Calculated properties

LDA run on GeBiInTe4 (I-4m2) finished: cell volume = 429.2 Å³, number of atoms in the cell = 14
PET-OMat-S (machine-learned potential) run on tetragonal FeCo4Al3 (P4/mmm) finished: cell volume (8 atoms) = 92.96 Å³